Calculated properties

TiCrRuSi in F-43m, double counting: fixed, bands: r2scan, kelvin: 600; r2SCAN+DMFT at 600 K with a fixed double counting, paramagnetic; theoretical paramagnetic-phase band gap from dynamical mean-field theory: 0.0 eV; largest long-lived local moment along one axis in paramagnetic DMFT: 1.73 Bohr magnetons; max. local √⟨m_z²⟩ (DMFT): 2.45 Bohr magnetons
Cd4SSe2Te in P2/m; PBEsol (remark: without LO-TO splitting); highest optical phonon frequency at Γ: 177 cm-1
C9H16CuN2O7 in P-1; r2SCAN+rVV10; NV (300 K): 9e+20 cm⁻³; splitting between the top valence band and the next same-spin band: 0.03 eV; absolute energy difference between the majority- and minority-spin VBMs: 0.17 eV
La5AgS8 in F-43m; PBEsol; enthalpy of formation: -1.84 eV/atom